First-principles data

AlTe in P63/mmc / r2SCAN+SOC (remark: The undoped crystal's own electrons and holes change the coefficient by 10 μV/K or more up to 10¹⁸ per cm³ at 900 K, and the second set's often at heavier doping and lower temperature too. Those values hang on the gap, and on giving electrons and holes the same relaxation time. r2SCAN usually makes a gap too narrow. HSE06 gives these bands a gap of 1.38 eV) / undoped carriers of each sign (600 K) 2.1e+15 per cm³ / undoped carriers of each sign (900 K) 1.3e+17 per cm³
Sr2AuN in Cmcm / r2SCAN+SOC (remark: The undoped crystal's own electrons and holes change the coefficient by 10 μV/K or more up to 10²⁰ per cm³ at 300 K, up to 10²⁰ at 600 K and up to 10²¹ at 900 K, and the second set's often at heavier doping and lower temperature too. Those values, of which some even have their sign reversed, hang on the gap, and on giving electrons and holes the same relaxation time. r2SCAN can close a real gap) / undoped carriers of each sign (300 K) 2.7e+19 per cm³ / undoped carriers of each sign (600 K) 1.1e+20 per cm³ / undoped carriers of each sign (900 K) 2.3e+20 per cm³
CsCl-type LiAg in Pm-3m / HSE06+SOC / undoped carriers of each sign (300 K) 7.4e+21 per cm³ / undoped carriers of each sign (600 K) 7.4e+21 per cm³ / undoped carriers of each sign (900 K) 7.5e+21 per cm³
YAgMgTe3 in P2_1/m, #11 / r2SCAN+SOC (remark: The undoped crystal's own electrons and holes change the coefficient by 10 μV/K or more up to 10¹⁸ per cm³ at 600 K and up to 10¹⁹ at 900 K, and the second set's often at heavier doping and lower temperature too. Those values, of which some even have their sign reversed, hang on the gap, and on giving electrons and holes the same relaxation time. r2SCAN usually makes a gap too narrow. HSE06 gives these bands a gap of 0.89 eV) / undoped carriers of each sign (300 K) 8.7e+13 per cm³ / undoped carriers of each sign (600 K) 1e+17 per cm³ / undoped carriers of each sign (900 K) 1.6e+18 per cm³
Cu2MgSn3S8 in R-3m, #166 / r2SCAN+SOC (remark: The undoped crystal's own electrons and holes change the coefficient by 10 μV/K or more up to 10¹⁸ per cm³ at 600 K and up to 10¹⁹ at 900 K, and the second set's often at heavier doping and lower temperature too. Those values, of which some even have their sign reversed, hang on the gap, and on giving electrons and holes the same relaxation time. r2SCAN usually makes a gap too narrow. HSE06 gives these bands a gap of 1.40 eV) / undoped carriers of each sign (600 K) 1e+17 per cm³ / undoped carriers of each sign (900 K) 2.8e+18 per cm³
In2Ga3As3S3 in Pmm2, #25 / HSE06+SOC / undoped carriers of each sign (900 K) 5.1e+14 per cm³
Ag6SiO4(SO4) in I4_1/amd, #141 / r2SCAN+SOC (remark: The undoped crystal's own electrons and holes change the coefficient by 10 μV/K or more up to 10¹⁹ per cm³ at 300 K, up to 10²⁰ at 600 K and up to 10²⁰ at 900 K, and the second set's often at heavier doping and lower temperature too. Those values, of which some even have their sign reversed, hang on the gap, and on giving electrons and holes the same relaxation time. r2SCAN usually makes a gap too narrow. HSE06 gives these bands a gap of 0.90 eV) / undoped carriers of each sign (300 K) 3.9e+18 per cm³ / undoped carriers of each sign (600 K) 2.6e+19 per cm³ / undoped carriers of each sign (900 K) 6.7e+19 per cm³
Sr2ZnPN in P2_1/m, #11 / HSE06+SOC / undoped carriers of each sign (900 K) 4.1e+15 per cm³
pyrite-type PtP2 in Pa-3 / HSE06+SOC / undoped carriers of each sign (900 K) 6e+15 per cm³
rhombohedral InSe / r2SCAN+SOC (remark: The undoped crystal's own electrons and holes change the coefficient by 10 μV/K or more up to 10¹⁸ per cm³ at 900 K, and the second set's often at heavier doping and lower temperature too. Those values hang on the gap, and on giving electrons and holes the same relaxation time. r2SCAN usually makes a gap too narrow. HSE06 gives these bands a gap of 1.13 eV) / undoped carriers of each sign (600 K) 4.2e+15 per cm³ / undoped carriers of each sign (900 K) 1.2e+17 per cm³
Zn2PdO4 in Imma / r2SCAN+SOC (remark: The undoped crystal's own electrons and holes change the coefficient by 10 μV/K or more up to 10¹⁸ per cm³ at 300 K, up to 10²⁰ at 600 K and up to 10²⁰ at 900 K, and the second set's often at heavier doping and lower temperature too. Those values, of which some even have their sign reversed, hang on the gap, and on giving electrons and holes the same relaxation time. r2SCAN usually makes a gap too narrow. HSE06 gives these bands a gap of 1.53 eV) / undoped carriers of each sign (300 K) 1.9e+17 per cm³ / undoped carriers of each sign (600 K) 9e+18 per cm³ / undoped carriers of each sign (900 K) 5e+19 per cm³
BiS2 in P2_1, #4 / HSE06+SOC / undoped carriers of each sign (600 K) 5.6e+15 per cm³ / undoped carriers of each sign (900 K) 2.9e+17 per cm³
BiSbTe3 in P2_1/m, #11 / r2SCAN+SOC (remark: The undoped crystal's own electrons and holes change the coefficient by 10 μV/K or more up to 10¹⁸ per cm³ at 300 K, up to 10²⁰ at 600 K and up to 10²⁰ at 900 K, and the second set's often at heavier doping and lower temperature too. Those values, of which some even have their sign reversed, hang on the gap, and on giving electrons and holes the same relaxation time. r2SCAN usually makes a gap too narrow. HSE06 gives these bands a gap of 0.33 eV) / undoped carriers of each sign (300 K) 4.2e+17 per cm³ / undoped carriers of each sign (600 K) 1.3e+19 per cm³ / undoped carriers of each sign (900 K) 5.5e+19 per cm³
CaGa2As2 in R-3m / HSE06+SOC / undoped carriers of each sign (300 K) 2.5e+15 per cm³ / undoped carriers of each sign (600 K) 3.1e+17 per cm³ / undoped carriers of each sign (900 K) 2.3e+18 per cm³
CuIn5Se4S4 in P-42m, #111 / HSE06+SOC / undoped carriers of each sign (900 K) 2.1e+16 per cm³
SmCuP2 in I4/mmm / HSE / undoped carriers of each sign (300 K) 2.3e+21 per cm³ / undoped carriers of each sign (600 K) 2.3e+21 per cm³ / undoped carriers of each sign (900 K) 2.4e+21 per cm³
CuHg2GaS4 in I-4, #82 / HSE06+SOC / undoped carriers of each sign (600 K) 1.9e+15 per cm³ / undoped carriers of each sign (900 K) 9.3e+16 per cm³
In2GeSe4 in C2/m, #12 / HSE06+SOC / undoped carriers of each sign (300 K) 3.3e+14 per cm³ / undoped carriers of each sign (600 K) 2.6e+17 per cm³ / undoped carriers of each sign (900 K) 3.3e+18 per cm³
Pb2Te3 in C2/c, #15 / HSE06+SOC / undoped carriers of each sign (300 K) 4.4e+15 per cm³ / undoped carriers of each sign (600 K) 1e+18 per cm³ / undoped carriers of each sign (900 K) 9e+18 per cm³
CdIn2GeN4 in I-42m, #121 / HSE06+SOC / undoped carriers of each sign (900 K) 3.8e+16 per cm³
Bi2SnSe4 in R-3m, #166 / HSE06+SOC / undoped carriers of each sign (300 K) 8.4e+16 per cm³ / undoped carriers of each sign (600 K) 3.1e+18 per cm³ / undoped carriers of each sign (900 K) 1.6e+19 per cm³
marcasite-type FeSe2 / r2SCAN+SOC (remark: The undoped crystal's own electrons and holes change the coefficient by 10 μV/K or more up to 10¹⁸ per cm³ at 600 K and up to 10¹⁹ at 900 K, and the second set's often at heavier doping and lower temperature too. Those values hang on the gap, and on giving electrons and holes the same relaxation time. r2SCAN usually makes a gap too narrow) / undoped carriers of each sign (600 K) 1.4e+17 per cm³ / undoped carriers of each sign (900 K) 4.4e+18 per cm³
wurtzite CdS in P6_3mc, #186 / r2SCAN+SOC / undoped carriers of each sign (900 K) 1.4e+15 per cm³
ReP3 in Pnma, #62 / HSE06+SOC / undoped carriers of each sign (300 K) 4.8e+15 per cm³ / undoped carriers of each sign (600 K) 9.1e+17 per cm³ / undoped carriers of each sign (900 K) 8.8e+18 per cm³